Calculated properties

[r2SCAN+rVV10 with HSE06 band edges] chalcopyrite InAgTe2, indium antisite on the tellurium site, at the defect's most favorable μ limit: ΔE_f(q = +3) with the Fermi energy at the VBM = 1.86 eV, ΔE_f(q = +2) with the Fermi energy at the VBM = 1.77 eV, ΔE_f(q = +1) with the Fermi energy at the VBM = 1.51 eV, ΔE_f(q = 0) with the Fermi energy at the VBM = 2.01 eV, ΔE_f(q = -1) with the Fermi energy at the VBM = 2.81 eV, ΔE_f(q = -2) with the Fermi energy at the VBM = 4.53 eV
[r2SCAN with HSE06 band edges] Sr2Hf3O8 (C2/m), Hf on Sr's site, in the growth that favours it most (remark: further charges may be stable): ΔE_f(q = +2) with the Fermi energy at the VBM = -7.49 eV, ΔE_f(q = +1) with the Fermi energy at the VBM = -2.62 eV, ΔE_f(q = 0) with the Fermi energy at the VBM = 2.85 eV, ΔE_f(q = -1) with the Fermi energy at the VBM = 8.15 eV, ΔE_f(q = -2) with the Fermi energy at the VBM = 13.76 eV, ΔE_f(q = -3) with the Fermi energy at the VBM = 19.63 eV
[r2SCAN+rVV10 with HSE06 band edges] InGaAs2 (I-42d), Ga on In's site, in the growth that favours it most: ΔE_f(q = 0) with the Fermi energy at the VBM = 0.09 eV
[r2SCAN with HSE06 band edges] BeO (P42/mnm), Cl on O's site, in the growth that favours it most: ΔE_f(q = +1) with the Fermi energy at the VBM = -1.88 eV, ΔE_f(q = -1) with the Fermi energy at the VBM = 14.13 eV
[r2SCAN with HSE06 band edges] ordered In0.5Al0.5P (No. 122), substitutional magnesium impurity at the indium site, at the defect's most favorable μ limit: ΔE_f(q = +1) with the Fermi energy at the VBM = 2.23 eV, ΔE_f(q = 0) with the Fermi energy at the VBM = 1.47 eV, ΔE_f(q = -1) with the Fermi energy at the VBM = 1.52 eV
[r2SCAN with HSE06 band edges] GaScSr2S5 (No. 36), hydrogen at an interstitial site, at the defect's most favorable μ limit: ΔE_f(q = +1) with the Fermi energy at the VBM = -0.26 eV, ΔE_f(q = -1) with the Fermi energy at the VBM = 4.27 eV
[r2SCAN+rVV10 with HSE06 band edges] chalcopyrite AlCuTe2, substitutional nitrogen impurity at the tellurium site, at the defect's most favorable μ limit: ΔE_f(q = 0) with the Fermi energy at the VBM = 3.25 eV, ΔE_f(q = -1) with the Fermi energy at the VBM = 3.31 eV
[r2SCAN with HSE06 band edges] Ba4B2ON4 (No. 64), nitrogen monovacancy, at the defect's most favorable μ limit (remark: further charges may be stable): ΔE_f(q = +1) with the Fermi energy at the VBM = -1.68 eV, ΔE_f(q = 0) with the Fermi energy at the VBM = 1.48 eV, ΔE_f(q = -1) with the Fermi energy at the VBM = 4.92 eV, ΔE_f(q = -2) with the Fermi energy at the VBM = 8.63 eV, ΔE_f(q = -3) with the Fermi energy at the VBM = 12.79 eV
[r2SCAN with HSE06 band edges] Cd2GeP4 (No. 62), substitutional nitrogen impurity at the phosphorus site, Wyckoff position 4c at (0.1, 0.25, 0.42), growth conditions giving the defect its lowest formation energy: ΔE_f(q = 0) with the Fermi energy at the VBM = 1.93 eV, ΔE_f(q = -2) with the Fermi energy at the VBM = 4.89 eV
[r2SCAN with HSE06 band edges] LiN3 (No. 12), substitutional sulfur impurity at the nitrogen site, chemical potentials from equilibrium with the compound's decomposition products, position 4i, (x, y, z) = (0.38, 0, 0.26) (remark: further charges may be stable): ΔE_f(q = +1) with the Fermi energy at the VBM = 2.25 eV, ΔE_f(q = 0) with the Fermi energy at the VBM = 4.34 eV, ΔE_f(q = -1) with the Fermi energy at the VBM = 7.04 eV
[r2SCAN with HSE06 band edges] ordered ZnSe0.75S0.25 (No. 215), selenium antisite on the zinc site, at the defect's most favorable μ limit (remark: further charges may be stable): ΔE_f(q = +2) with the Fermi energy at the VBM = 1.00 eV, ΔE_f(q = +1) with the Fermi energy at the VBM = 1.21 eV, ΔE_f(q = 0) with the Fermi energy at the VBM = 1.80 eV, ΔE_f(q = -1) with the Fermi energy at the VBM = 3.79 eV, ΔE_f(q = -2) with the Fermi energy at the VBM = 5.68 eV
[r2SCAN+rVV10 with HSE06 band edges] CuLi2NaBr4 (No. 121), copper antisite on the lithium site, in equilibrium with the competing phases the host would decompose into: ΔE_f(q = +1) with the Fermi energy at the VBM = -0.74 eV, ΔE_f(q = 0) with the Fermi energy at the VBM = 0.11 eV
[r2SCAN with HSE06 band edges] CuY3GeS7 (No. 173), yttrium antisite on the copper site, at the defect's most favorable μ limit (remark: further charges may be stable): ΔE_f(q = +2) with the Fermi energy at the VBM = -0.41 eV, ΔE_f(q = 0) with the Fermi energy at the VBM = 4.07 eV
[r2SCAN with HSE06 band edges] β-Ga2O3 (C2/m), Mo on Ga's site, site 4i at 0.09 0 0.29, in the growth that favours it most (remark: further charges may be stable): ΔE_f(q = +3) with the Fermi energy at the VBM = -5.92 eV, ΔE_f(q = +2) with the Fermi energy at the VBM = -4.17 eV, ΔE_f(q = +1) with the Fermi energy at the VBM = -1.41 eV
[r2SCAN+rVV10 with HSE06 band edges] Cs2Sn(NH2)6 (P-3), Al on Sn's site, in equilibrium with the phases into which the crystal would decompose: ΔE_f(q = +1) with the Fermi energy at the VBM = 0.18 eV, ΔE_f(q = 0) with the Fermi energy at the VBM = 1.84 eV, ΔE_f(q = -1) with the Fermi energy at the VBM = 4.23 eV
[r2SCAN+rVV10 with HSE06 band edges] GeSb4S7 (No. 11), antimony monovacancy, at (0.85, 0.25, 0.45), Wyckoff 2e, for the growth condition that minimizes the defect's E_f (remark: further charges may be stable): ΔE_f(q = +1) with the Fermi energy at the VBM = 1.42 eV, ΔE_f(q = -1) with the Fermi energy at the VBM = 2.46 eV, ΔE_f(q = -3) with the Fermi energy at the VBM = 3.54 eV